Calculated properties

Formula	Symmetry	Case	Method	Result
palladosilicide (Pd₂Si)	-	dilute boron-for-silicon substitution (B_Si)	DFT (r2SCAN)	enthalpy of solution at saturation 0.57 eV; volume change -7.6 Å³ per solute atom
BaTaRuAs₂	I-4m2	-	DFT (r2SCAN)	Fermi-level density of states g(E_F) in the presence of SOC 0.49 per eV per atom